{"compound": "NbIrGa", "space_group": "P-6m2", "method": "r2SCAN meta-GGA", "unit-cell volume [Å³]": 46.26, "number of atoms in the cell": 3, "volume per atom [Å³]": 15.42}
{"compound": "KNa2Sb", "space_group": "Fm-3m", "method": "DFT (PBE)", "unit-cell volume [Å³]": 474.2, "number of atoms in the cell": 16}